Crystal; Symmetry; System; Method; Room-temperature resistivity [μΩ-cm]; experimental value
Mg5In; R32, rhombohedral; -; r²SCAN; 8; -
rocksalt titanium(IV) carbide; -; (110) in-plane biaxial strain of +0.8%; GGA-PBEsol; 13; unstrained TiC (Fm-3m): resistivity 68.2 μΩ cm